Computed values

| Formula | Symmetry | Theory | Remark | Magnetic moment per formula unit [μB] |
|---|---|---|---|---|
| CuHgGeF6 | C2 | r2SCAN meta-GGA | - | 0.6 |
| yttrium manganese silicide (YMnSi) | P4/nmm | DFT (PBEsol) | other calculations of this phase find no net moment | 1.83 |
| WSeS | P-3m1 | r²SCAN+rVV10 | - | 0.00 |
| potassium gold antimonide (K2AuSb) | Cmcm | r2SCAN meta-GGA | - | 0.00 |
| KAg4Te3 | P4/mmm | r2SCAN meta-GGA | - | 0.00 |
| Ba3MgBi2 intermetallic | I4/mmm | DFT (PBE) | - | 0.00 |
| osmium zinc gallium silicide (Os4ZnGa6Si) | P2 | r2SCAN meta-GGA | - | 0.00 |
| K2MoO4 (dipotassium molybdate) | C2/m | r2SCAN meta-GGA | - | 0.00 |
| ZrCuAl intermetallic | Imma | r2SCAN meta-GGA | doubtful | 1.05 |
| hafnium titanium oxide (Hf2TiO6) | P21/c | r²SCAN0 | - | 0.00 |
| barium nickel selenide (BaNi3Se4) | P6/mmm | r2SCAN meta-GGA | - | 0.00 |
| La4ZnGa2 | R-3m | r2SCAN meta-GGA | - | 0.00 |